Calculated properties

When an iron-on-zinc substitution in alpha-BaZn₂As₂ (Pnma, No. 62) (site 4c at 0.1 0.25 0.05) is calculated with r²SCAN with HSE06 band edges (remark: further charges may be stable), the trap level Et − Ev (+/0) is 0.14 eV, the trap depth Ec − Et (+/0) is 0.65 eV, the trap level Et − Ev (0/-) is 0.58 eV and the trap depth Ec − Et (0/-) is 0.20 eV.
When a missing bismuth atom in La₃Au₃Bi₄ (I4̄3d, No. 220) is calculated with r²SCAN+rVV10 with HSE06 band edges, the trap level Et − Ev (+/0) is 0.48 eV, the trap depth Ec − Et (+/0) is 0.29 eV, the trap level Et − Ev (0/-) is 0.56 eV and the trap depth Ec − Et (0/-) is 0.21 eV.
When a tungsten-on-vanadium substitution in IrV₃O₉ (C2/c, No. 15) (site 8f at 0.12 0.1 0.18) is calculated with HSE06 (remark: further charges may be stable), the trap level Et − Ev (+/0) is 0.87 eV and the trap depth Ec − Et (+/0) is 0.80 eV.
When C on N's site in Y2ScN3 (P-3m1) (site 2d at 1/3 2/3 0.85) is calculated with r²SCAN with HSE06 band edges, the trap level Et − Ev (3+/0) is 0.20 eV, the trap depth Ec − Et (3+/0) is 0.79 eV, the trap level Et − Ev (0/-) is 0.62 eV and the trap depth Ec − Et (0/-) is 0.37 eV.